Computed values

We ran DFT-r2SCAN on the (0001) surface of Ca3Pt7Al2 (R-3m) (ending in half a plane of Pt over Ca) and found that its displacement of surface platinum atoms away from the middle of the slab is -0.02 Å.